CaSc2Se4 in Fd-3m by r2SCAN meta-GGA => net magnetization 0.00 Bohr magnetons per atom
Mn2Pt2O7 in Fd-3m by r²SCAN+U => average partial charge on manganese by Bader partitioning 1.76 e, average partial charge on platinum by Bader partitioning 1.71 e, average partial charge on oxygen by Bader partitioning -0.99 e
LiLa4Cu3O4Se4 in P-42m by HSE06 hybrid DFT => calculated fundamental gap including spin–orbit effects 2.85 eV
ZrTiIr2Sb2 in Pm by r2SCAN meta-GGA => elastic constant C11 266 GPa, elastic constant C12 111 GPa, elastic constant C13 121 GPa, elastic constant C22 267 GPa, elastic constant C23 120 GPa, elastic constant C33 258 GPa